When AlMg2NO2 [Cmc2_1] is calculated with HSE06, the cell volume (24 atoms) is 273.1 Å³. When Ge2STe [Cm] is calculated with PBE, the cell volume (8 atoms) is 196.5 Å³. We ran LAK on baryte (barium sulfate) and found that its cell volume (24 atoms) is 351.8 Å³ and its volume per atom is 14.66 Å³. When HfN2W [P-6m2] is calculated with PBEsol, the cell volume is 43.15 Å³ and the number of atoms in the cell is 4. We ran PBE on Li4MoNiO6 [C2] and found that its cell volume is 214.8 Å³ and its number of formula units Z is 2. When Ag4Al3Cu [P2/m] is calculated with vdW-DF-cx, the cell volume (Z = 1) is 126.4 Å³. When AgCuPbTe3 [P2_1/m] is calculated with r2SCAN+rVV10, the cell volume is 328.3 Å³ and the number of atoms in the cell is 12. We ran r2SCAN+D4 on BrClCsCu [Cmcm] and found that its cell volume (16 atoms) is 478.7 Å³. When Cs2KRbPt2C4 [Cm] is calculated with r²SCAN, the cell volume is 547.5 Å³ and the number of atoms in the cell is 20. When Nb2PtNi [P4/mmm] is calculated with rSCAN, the cell volume (4 atoms) is 60.49 Å³. When RbSbF6 (rubidium hexafluoroantimonate) [R-3] is calculated with PBE, the cell volume (hexagonal axes) is 443.0 Å³ and the number of atoms in the cell is 24. When 3R-niobium disulphide [R3m] is calculated with rVV10, the cell volume (hexagonal axes) is 180.0 Å³ and the number of formula units Z is 3.